Simulation summary

Nb4MgLi2O8 (space group P2/m, no. 10) was studied in r2SCAN meta-GGA, where its calculated lowest direct bandgap equals 1.84 eV.
Within r2SCAN meta-GGA, Pu2La2O7 (space group Fd-3m, no. 227) is found to have a calculated lowest direct bandgap of 0.76 eV and a calculated Eg (with SOC) of 0.49 eV.
La2OS2 (space group Ibam, no. 72) was studied in r2SCAN meta-GGA, where its calculated lowest direct bandgap equals 1.71 eV.
Within HSE06 hybrid DFT, Th(TeO3)2 (space group P21/c) is found to have a calculated lowest direct bandgap of 5.06 eV, a calculated Eg (with SOC) of 4.97 eV and a calculated min. direct gap (incl. SOC) of 5.00 eV.